First-principles data

formula, space group, functional, remark, result
PdSe, F-43m, PBEsol, -, unit cell volume (8 atoms) 176.3 Å³; volume per atom 22.04 Å³
Zn3As2, "Pn-3m, #224", PBE, -, unit-cell volume 207.3 Å³; number of atoms in the cell 10; volume per atom 20.73 Å³
SnNb2O6, "P-3m1, #164", PBEsol, -, unit cell volume (9 atoms) 101.3 Å³
MoWNbTa, "I4/mmm, #139", HSE12s, -, unit cell volume 264.5 Å³; number of formula units Z 4
half-Heusler PtHfGe, -, MACE-MPA-0 (machine-learned potential), -, volume of the conventional unit cell (Z = 4) 234.7 Å³
AlZnCuIr, "I-4m2, #119", r2SCAN+SOC, -, cell volume V 105.4 Å³; number of formula units Z 2; volume per atom 13.17 Å³
inverse Heusler GaCoFe2, -, OFR2, -, unit cell volume 181.1 Å³; number of formula units Z 4
CaTi2N3, P-3m1, PBEsol, -, cell volume (6 atoms) 63.18 Å³; volume per atom 10.53 Å³
Hg4SSe2Te, "Pmm2, #25", r2SCAN+D3(BJ)-ATM, -, unit cell volume 236.6 Å³; number of formula units Z 1; volume per atom 29.58 Å³
H4CoO2Cl2, "Immm, #71", PBE, doubtful: the cell's symmetry or starting geometry may have kept it from a lower structure, unit cell volume (Z = 2) 243.2 Å³
Mg3Se2S, Pm, r²SCAN, -, conventional cell volume (Z = 2) 299.1 Å³; volume per atom 24.93 Å³
Ba3SrNi, Cc, r2SCAN+rVV10, -, cell volume V (Z = 4) 989.8 Å³